Simulation summary

## Sr₂Sn₃O₈ [No. 12]
MACE-MPA-0 (machine-learned potential) results
conventional cell volume: 401.2 Å³
number of formula units Z: 2

## Ru₃Co₂Ag₅ [No. 166]
DFT (PBEsol) results
volume of the unit cell (hexagonal axes): 439.9 Å³
number of atoms in the cell: 30

## Bi₅Nb₃O₁₆ [No. 3]
r2SCAN meta-GGA results
unit cell volume: 340.1 Å³
number of formula units Z: 1
volume per atom: 14.17 Å³

## VS (vanadium monosulfide) [No. 59]
DFT (PBEsol) results
unit-cell volume (Z = 2): 53.00 Å³

## ordered Pd₂Ge₀.₇₅Si₀.₂₅ [No. 187]
SevenNet-0 (machine-learned potential) results
unit-cell volume: 181.5 Å³
number of atoms in the cell: 12

## hcp aluminum
AM05 results
volume of the conventional unit cell (2 atoms): 32.05 Å³
volume per atom: 16.02 Å³

## W₂V₂STe₇ [No. 156]
r2SCAN+D3(BJ) results
unit cell volume: 294.4 Å³
number of formula units Z: 1

## TiRhCo₂ [No. 123]
HISS results
unit cell volume: 47.38 Å³
number of atoms in the cell: 4
volume per atom: 11.85 Å³

## Ba2SeH2 [P-3m1]
MACE-MPA-0 (machine-learned potential) results
volume of the unit cell: 138.4 Å³
number of formula units Z: 1
volume per atom: 27.68 Å³

## B3Al4As6Sb [Imm2]
DFT (PBEsol) results
cell volume V (Z = 2): 542.4 Å³

## Ta₂NbCo₆Cu₃ [No. 71]
r2SCAN meta-GGA results
unit-cell volume (24 atoms): 291.6 Å³
volume per atom: 12.15 Å³

## Rb (rubidium) [No. 70]
MACE-MPA-0 (machine-learned potential) results
remark: doubtful: it relaxed to a cell whose proportions differ from the given one's by over 8%
unit-cell volume (16 atoms): 1552 Å³
volume per atom: 97.02 Å³

## VSn₂ [No. 70]
DFT (PBEsol) results
cell volume: 942.7 Å³
number of formula units Z: 16

## Pt₄NiPd₅Cu₂ [No. 139]
DFT (PBEsol) results
volume of the conventional unit cell: 332.9 Å³
number of atoms in the cell: 24
volume per atom: 13.87 Å³

## HfAuN [No. 59]
r2SCAN+SOC results
unit-cell volume (6 atoms): 95.25 Å³

## K2Ba2Pt [P-3m1]
r2SCAN+rVV10 results
cell volume V (Z = 1): 278.6 Å³
volume per atom: 55.72 Å³

## BaSrHf₂O₆ [No. 123]
DFT (PBEsol) results
volume of the conventional unit cell (10 atoms): 140.7 Å³
volume per atom: 14.07 Å³

## K₂HfOsO₆ [No. 225]
r2SCAN meta-GGA results
cell volume V: 508.4 Å³
number of formula units Z: 4

## HfW₂MoN₄ [No. 164]
r2SCAN meta-GGA results
cell volume V: 83.57 Å³
number of atoms in the cell: 8

## Ruddlesden-Popper Ba₂ZrO₄
PET-OMat-S (machine-learned potential) results
volume of the unit cell (Z = 2): 243.4 Å³

## Ta₇Ag₆ [No. 166]
EAM (force field) results
volume of the conventional unit cell (hexagonal axes): 709.7 Å³
number of formula units Z: 3

## AgAuO2 [Pmmm]
r2SCAN meta-GGA results
conventional cell volume (Z = 1): 60.60 Å³
volume per atom: 15.15 Å³

## Hf₂N₂O [No. 44]
DFT (PBE) results
cell volume: 204.8 Å³
number of formula units Z: 2

## tetragonal platinum(II) sulfide
PET-MAD (a learned potential that was trained on r2SCAN), at its own relaxed structure and not DFT's results
unit-cell volume: 74.52 Å³
number of formula units Z: 2